First-principles data

Calculations on Au8Ag (I4/mmm, no. 139) with PET-OMat-S (machine-learned potential) yield a volume of the unit cell of 324.6 Å³ and a number of formula units Z of 2.
With MACE-MPA-0 (machine-learned potential), we obtain for BeZnGeSiAs4 (I-4, no. 82) a volume of the unit cell (16 atoms) of 342.5 Å³.
Calculations on 2H-InCuO2 with PBEsol+U yield a volume of the unit cell of 109.3 Å³, a number of formula units Z of 2 and a volume per atom of 13.66 Å³.
Calculations on DyVO4 (I41/amd) with PBEsol, at 300 K with vibrations, on the crystal relaxed again in that yield a volume of the unit cell (Z = 4) of 316.8 Å³ and a volume per atom of 13.20 Å³.